DFT results

According to GFN1-xTB (tight binding), wurtzite InAs [P63mc] has a cell volume V (4 atoms) of 112.4 Å³.